1. CoPdAl₂ (P4/mmm, tetragonal): DFT-r2SCAN ΔE_hull 54 meV per atom, cohesive energy of the solid 4.68 eV per atom, density of states at the Fermi level 0.24 per eV per atom, band value of the electronic specific heat coefficient 2.24 mJ/(mol K²), crystal density 6.99 g/cc
2. La3Pt4Zn4 (Immm): DFT-r2SCAN average atomic volume at 300 K 20.66 Å³/atom, theoretical density at a temperature of 300 K 10.66 g/cc, static-lattice bulk modulus 101 GPa, 0 K bulk modulus 100 GPa, 300 K bulk modulus 96 GPa, constant-pressure heat capacity at 300 K 277 J/(mol K)
3. Hf₃FeCo₂ (P3̄m1, trigonal): PBEsol+DMFT electronic specific heat coefficient 26.604 mJ/(mol K²)
4. Y3PdZn8 (R3m): DFT-r2SCAN ΔE_hull 79 meV per atom, cohesive energy of the solid 2.76 eV per atom, density of states at the Fermi level 0.43 per eV per atom, band value of the electronic specific heat coefficient 12.1 mJ/(mol K²), crystal density 7.05 g/cc
5. CsNa₄Hg₃F₁₂ (Im3̄, cubic): DFT-r2SCAN ΔE_hull 20 meV per atom, cohesive energy of the solid 3.08 eV per atom, density of states at the Fermi level 0.76 per eV per atom, band value of the electronic specific heat coefficient 36.0 mJ/(mol K²), crystal density 5.85 g/cc, formation enthalpy with spin-orbit coupling -2.230 eV per atom
6. amorphous Ti44Si33Ta23 oxide: r2SCAN+rVV10 (remark: a learned potential made the glass) vibrational entropy at 300 K 2.06 k_B per atom, zero-point vibrational energy 83.9 meV per atom
7. Ag₆AlF₁₂ (R3̄, rhombohedral): DFT-r2SCAN vibrational entropy at 50 K 89 J/(mol K), vibrational entropy at 100 K 228 J/(mol K), vibrational entropy at 200 K 454 J/(mol K), vibrational entropy at 298 K 616 J/(mol K), vibrational entropy at 600 K 927 J/(mol K), vibrational entropy at 1000 K 1165 J/(mol K)
8. RuCoSi (P4/nmm), -3% biaxial strain in the (001) plane: PBEsol+DMFT electronic specific heat coefficient 16.020 mJ/(mol K²)
9. ordered AgTe₀.₅S₁.₅ (C2/c, monoclinic): DFT-r2SCAN ΔE_hull 60 meV per atom, cohesive energy of the solid 2.84 eV per atom, density of states at the Fermi level 0.03 per eV per atom, band value of the electronic specific heat coefficient 0.24 mJ/(mol K²), crystal density 5.92 g/cc, formation enthalpy with spin-orbit coupling -0.023 eV per atom
10. AgAu₆Ga (P4/mmm, tetragonal): DFT-r2SCAN ΔE_hull 44 meV per atom, cohesive energy of the solid 3.33 eV per atom, density of states at the Fermi level 0.32 per eV per atom, band value of the electronic specific heat coefficient 6.00 mJ/(mol K²), crystal density 16.33 g/cc, formation enthalpy with spin-orbit coupling -0.048 eV per atom
11. Fe₃Ge₂O₈ (P2₁/c, monoclinic): r2SCAN+U Cv(50 K) 26 J/(mol K), Cv(100 K) 91 J/(mol K), Cv(200 K) 188 J/(mol K), Cv(298 K) 240 J/(mol K), Cv(600 K) 298 J/(mol K), Cv(1000 K) 313 J/(mol K)
12. BaTi₃Bi₄ (Fmmm, orthorhombic): r2SCAN+rVV10 ΔE_hull 0.0 meV per atom, cohesive energy of the solid 3.94 eV per atom, density of states at the Fermi level 0.34 per eV per atom, band value of the electronic specific heat coefficient 6.32 mJ/(mol K²), crystal density 8.89 g/cc, formation enthalpy with spin-orbit coupling -0.516 eV per atom